Simulation summary

| Crystal | Symmetry | Functional | Average distance between Zr and its 10 nearest neighbours [Å] |
|---|---|---|---|
| ZrTi5NbBi | Amm2, orthorhombic | DFT (r2SCAN) | 2.980 |